Computed values

We ran r²SCAN+rVV10 on AgCa2SrN (space group P4/mmm, no. 123) and found that its ⟨q_Bader⟩(Sr) is 1.29 e, its ⟨q_Bader⟩(Ca) is 1.32 e, its ⟨q_Bader⟩(Ag) is -1.86 e and its ⟨q_Bader⟩(N) is -2.06 e.